Simulation summary

compound	symmetry	method	result
ordered Cs₀.₅Rb₀.₅ClO₃	C2/c	r²SCAN	NN Cl–O separation 1.49 angstrom; NN Rb–O separation 2.87 angstrom; NN Cs–O separation 3.18 angstrom
TaWCr₂	Fm3̄m	r²SCAN	compression modulus 270 GPa